Within r²SCAN with HSE06 band edges, K on Ba's site in BaAg2MgV2O8 (P-3) (remark: further charges may be stable) is found to have a zero-phonon line for electron capture in charge state 0 of 3.53 eV, a lattice reorganization energy λ (e⁻ capture, initial q = 0) of 1.04 eV, an avg. phonon energy (e⁻ capture at q = 0) of 52 meV, a classical energy barrier to non-radiative electron capture by the defect in charge state 0 of 1.49 eV, a free-to-bound emission peak (radiative electron capture, initial q = 0) of 2.49 eV and a luminescence band width at 300 K for capture of an electron by the defect with charge 0 of 0.63 eV.
H_i in trigonal Se was studied in r²SCAN+rVV10 with HSE06 band edges, where its zero-phonon line for electron capture in charge state 0 equals 0.80 eV, its lattice reorganization energy λ (e⁻ capture, initial q = 0) equals 0.36 eV, its avg. phonon energy (e⁻ capture at q = 0) equals 19 meV, its classical energy barrier to non-radiative electron capture by the defect in charge state 0 equals 0.14 eV, its free-to-bound emission peak (radiative electron capture, initial q = 0) equals 0.44 eV and its luminescence band width at 300 K for capture of an electron by the defect with charge 0 equals 0.33 eV.
Cl_F in ZrF4 (P21/c, no. 14) (Wyckoff position 4e at (0.14, 0.66, 0.52)) was studied in r²SCAN with HSE06 band edges (remark: further charges may be stable), where its zero-phonon line for electron capture in charge state +1 equals 5.50 eV, its lattice reorganization energy λ (e⁻ capture, initial q = +1) equals 2.22 eV, its avg. phonon energy (e⁻ capture at q = +1) equals 48 meV, its lower bound on the HR factor for electron capture at charge +1 equals 46.5, its classical energy barrier to non-radiative electron capture by the defect in charge state +1 equals 1.21 eV and its free-to-bound emission peak (radiative electron capture, initial q = +1) equals 3.28 eV.
A vanadium atom occupying a Sn lattice site in ordered MgSn0.5Ge0.5P2 (I-4, no. 82) was studied in r²SCAN with HSE06 band edges, where its 0–0 transition energy for hole capture starting from charge state -1 equals 1.14 eV, its reorganization energy for hole capture by the q = -1 defect equals 0.16 eV, its average phonon energy ⟨ħω⟩ for hole trapping at a defect of charge -1 equals 39 meV, its HR factor S, lower limit (h⁺ capture, charge state -1) equals 4.0, its classical barrier ΔE_b for non-radiative hole capture in the -1 charge state equals 1.52 eV and its emission maximum assuming radiative hole capture by a center of charge -1 equals 0.98 eV.
Within r²SCAN with HSE06 band edges, O_i in BiSc(BO3)2 (R-3, no. 148) (remark: further charges may be stable) is found to have a zero-phonon line for electron capture in charge state 0 of 3.57 eV.
Within HSE06, W_i in rhombohedral YOF (R-3m, no. 166) (remark: further charges may be stable) is found to have a zero-phonon line for electron capture in charge state +3 of 4.07 eV, a lattice reorganization energy λ (e⁻ capture, initial q = +3) of 0.91 eV, an avg. phonon energy (e⁻ capture at q = +3) of 60 meV, a lower bound on the HR factor for electron capture at charge +3 of 15.3, a classical energy barrier to non-radiative electron capture by the defect in charge state +3 of 2.74 eV and a free-to-bound emission peak (radiative electron capture, initial q = +3) of 3.16 eV.
Se_Te in pyrite-type MgTe2 (Pa-3, no. 205) was studied in r²SCAN+rVV10 with HSE06 band edges, where its 0–0 transition energy for hole capture starting from charge state -1 equals 1.53 eV, its reorganization energy for hole capture by the q = -1 defect equals 0.62 eV, its average phonon energy ⟨ħω⟩ for hole trapping at a defect of charge -1 equals 16 meV, its HR factor S, lower limit (h⁺ capture, charge state -1) equals 38.0, its classical barrier ΔE_b for non-radiative hole capture in the -1 charge state equals 0.33 eV and its emission maximum assuming radiative hole capture by a center of charge -1 equals 0.91 eV.
Hf on Ta's site in monoclinic RbTaO3 (C2/m) (site 4h at 0 0.19 0.5) was studied in r²SCAN with HSE06 band edges, where its zero-phonon line for electron capture in charge state 0 equals 3.99 eV, its lattice reorganization energy λ (e⁻ capture, initial q = 0) equals 1.50 eV, its avg. phonon energy (e⁻ capture at q = 0) equals 56 meV, its lower bound on the HR factor for electron capture at charge 0 equals 26.6, its classical energy barrier to non-radiative electron capture by the defect in charge state 0 equals 1.04 eV and its free-to-bound emission peak (radiative electron capture, initial q = 0) equals 2.49 eV.
Within r²SCAN with HSE06 band edges, v_O in SrNb2O4 (Pbcm, no. 57) (4d site at (0.49, 0.65, 0.25)) is found to have a 0–0 transition energy for hole capture starting from charge state -1 of 1.37 eV, a reorganization energy for hole capture by the q = -1 defect of 0.28 eV, an average phonon energy ⟨ħω⟩ for hole trapping at a defect of charge -1 of 47 meV, a HR factor S, lower limit (h⁺ capture, charge state -1) of 5.9, a classical barrier ΔE_b for non-radiative hole capture in the -1 charge state of 1.08 eV and an emission maximum assuming radiative hole capture by a center of charge -1 of 1.09 eV.
Within r²SCAN+rVV10 with HSE06 band edges, H_i in CuTiPSe5 (P-1, no. 2) is found to have a 0–0 transition energy for hole capture starting from charge state 0 of 0.72 eV, a reorganization energy for hole capture by the q = 0 defect of 0.17 eV, an average phonon energy ⟨ħω⟩ for hole trapping at a defect of charge 0 of 31 meV, a HR factor S, lower limit (h⁺ capture, charge state 0) of 5.3, a classical barrier ΔE_b for non-radiative hole capture in the 0 charge state of 0.47 eV and an emission maximum assuming radiative hole capture by a center of charge 0 of 0.56 eV.
S_i in stibnite Sb2S3 (Pnma, no. 62) was studied in r²SCAN+rVV10 with HSE06 band edges (remark: further charges may be stable), where its 0–0 transition energy for hole capture starting from charge state +1 equals 0.95 eV and its reorganization energy for hole capture by the q = +1 defect equals 0.70 eV.
O vacancy in Ti3SnO7 (P21/m) (site 2e at 0.34 0.25 0.45) was studied in r²SCAN with HSE06 band edges (remark: further charges may be stable; By its imaginary polar vibration the perfect crystal would distort at 0 K, and these numbers are for the undistorted form), where its 0–0 transition energy for hole capture starting from charge state 0 equals 1.84 eV, its reorganization energy for hole capture by the q = 0 defect equals 0.82 eV, its average phonon energy ⟨ħω⟩ for hole trapping at a defect of charge 0 equals 36 meV, its classical barrier ΔE_b for non-radiative hole capture in the 0 charge state equals 0.32 eV, its emission maximum assuming radiative hole capture by a center of charge 0 equals 1.02 eV and its luminescence band width at 300 K for capture of a hole by the defect with charge 0 equals 0.52 eV.
Cl_O in orthorhombic perovskite BaTiO3 (Wyckoff position 4e at (0.5, 0.24, 0.27)) was studied in DD-RSH-CAM (remark: further charges may be stable; By its imaginary polar vibration the perfect crystal would distort at 0 K, and these numbers are for the undistorted form), where its 0–0 transition energy for hole capture starting from charge state 0 equals 3.50 eV, its reorganization energy for hole capture by the q = 0 defect equals 1.24 eV, its average phonon energy ⟨ħω⟩ for hole trapping at a defect of charge 0 equals 82 meV and its HR factor S, lower limit (h⁺ capture, charge state 0) equals 15.1.
Within r²SCAN+rVV10 with HSE06 band edges, Mn_Si in SiS2 (P21/c, no. 14) is found to have a zero-phonon line for electron capture in charge state 0 of 2.31 eV, a lattice reorganization energy λ (e⁻ capture, initial q = 0) of 0.52 eV, an avg. phonon energy (e⁻ capture at q = 0) of 42 meV, a lower bound on the HR factor for electron capture at charge 0 of 12.5 and a free-to-bound emission peak (radiative electron capture, initial q = 0) of 1.79 eV.
Mg on Cu's site in I-Cu2WS4 (I-42m) was studied in r²SCAN+rVV10 with HSE06 band edges, where its 0–0 transition energy for hole capture starting from charge state 0 equals 1.43 eV, its reorganization energy for hole capture by the q = 0 defect equals 0.02 eV, its emission maximum assuming radiative hole capture by a center of charge 0 equals 1.41 eV and its luminescence band width at 300 K for capture of a hole by the defect with charge 0 equals 0.08 eV.
Within r²SCAN with HSE06 band edges, F_S in ordered Mg0.75Zn0.25S (P-43m, no. 215) (remark: further charges may be stable) is found to have a 0–0 transition energy for hole capture starting from charge state -1 of 3.33 eV, a reorganization energy for hole capture by the q = -1 defect of 1.18 eV, an average phonon energy ⟨ħω⟩ for hole trapping at a defect of charge -1 of 28 meV, a HR factor S, lower limit (h⁺ capture, charge state -1) of 41.7, a classical barrier ΔE_b for non-radiative hole capture in the -1 charge state of 0.98 eV and an emission maximum assuming radiative hole capture by a center of charge -1 of 2.15 eV.
F vacancy in Ag2HfF6 (P-62m) (site 3g at 0.66 0 0.5) was studied in r²SCAN with HSE06 band edges, where its 0–0 transition energy for hole capture starting from charge state -1 equals 3.36 eV, its reorganization energy for hole capture by the q = -1 defect equals 0.95 eV, its average phonon energy ⟨ħω⟩ for hole trapping at a defect of charge -1 equals 34 meV, its HR factor S, lower limit (h⁺ capture, charge state -1) equals 27.6, its classical barrier ΔE_b for non-radiative hole capture in the -1 charge state equals 1.52 eV and its emission maximum assuming radiative hole capture by a center of charge -1 equals 2.41 eV.
Mo_V in Ca2VO4Cl (Pbcm, no. 57) was studied in r²SCAN with HSE06 band edges, where its 0–0 transition energy for hole capture starting from charge state 0 equals 3.58 eV, its reorganization energy for hole capture by the q = 0 defect equals 1.29 eV, its average phonon energy ⟨ħω⟩ for hole trapping at a defect of charge 0 equals 61 meV, its HR factor S, lower limit (h⁺ capture, charge state 0) equals 21.2, its classical barrier ΔE_b for non-radiative hole capture in the 0 charge state equals 1.02 eV and its emission maximum assuming radiative hole capture by a center of charge 0 equals 2.29 eV.
Within r²SCAN with HSE06 band edges, La_Al in Al7BN8 (Cm, no. 8) (on the 4b lattice site at 0.34, 0.24, 0.17) (remark: further charges may be stable) is found to have a zero-phonon line for electron capture in charge state +1 of 3.82 eV and a free-to-bound emission peak (radiative electron capture, initial q = +1) of 3.54 eV.
Within r²SCAN+rVV10 with HSE06 band edges, Mg_Cu in CuC2N3 (Cmcm, no. 63) is found to have a 0–0 transition energy for hole capture starting from charge state 0 of 3.17 eV, a reorganization energy for hole capture by the q = 0 defect of 0.78 eV, an emission maximum assuming radiative hole capture by a center of charge 0 of 2.39 eV and a luminescence band width at 300 K for capture of a hole by the defect with charge 0 of 0.52 eV.
Within r²SCAN+rVV10 with HSE06 band edges, Se_Br in Hg2As3Br (C2/c, no. 15) is found to have a zero-phonon line for electron capture in charge state 0 of 1.19 eV, a lattice reorganization energy λ (e⁻ capture, initial q = 0) of 0.15 eV, an avg. phonon energy (e⁻ capture at q = 0) of 12 meV, a lower bound on the HR factor for electron capture at charge 0 of 13.0, a classical energy barrier to non-radiative electron capture by the defect in charge state 0 of 1.74 eV and a free-to-bound emission peak (radiative electron capture, initial q = 0) of 1.03 eV.
Within r²SCAN with HSE06 band edges, Ge_i in Pb3GeO5 (P21, no. 4) (remark: further charges may be stable) is found to have a 0–0 transition energy for hole capture starting from charge state +3 of 1.92 eV, a reorganization energy for hole capture by the q = +3 defect of 1.15 eV, an average phonon energy ⟨ħω⟩ for hole trapping at a defect of charge +3 of 44 meV, a classical barrier ΔE_b for non-radiative hole capture in the +3 charge state of 0.13 eV, an emission maximum assuming radiative hole capture by a center of charge +3 of 0.78 eV and a luminescence band width at 300 K for capture of a hole by the defect with charge +3 of 0.64 eV.
Within r²SCAN+rVV10 with HSE06 band edges, Sr_Th in SrThBr6 (Pmma, no. 51) (remark: further charges may be stable) is found to have a zero-phonon line for electron capture in charge state -1 of 2.66 eV, a lattice reorganization energy λ (e⁻ capture, initial q = -1) of 1.24 eV, an avg. phonon energy (e⁻ capture at q = -1) of 16 meV, a lower bound on the HR factor for electron capture at charge -1 of 76.0, a classical energy barrier to non-radiative electron capture by the defect in charge state -1 of 0.40 eV and a free-to-bound emission peak (radiative electron capture, initial q = -1) of 1.41 eV.
F on Se's site in ZnIn2Te3Se (P1) was studied in r²SCAN+rVV10 with HSE06 band edges, where its zero-phonon line for electron capture in charge state 0 equals 1.14 eV, its lattice reorganization energy λ (e⁻ capture, initial q = 0) equals 0.78 eV, its avg. phonon energy (e⁻ capture at q = 0) equals 16 meV, its lower bound on the HR factor for electron capture at charge 0 equals 49.1 and its classical energy barrier to non-radiative electron capture by the defect in charge state 0 equals 0.04 eV.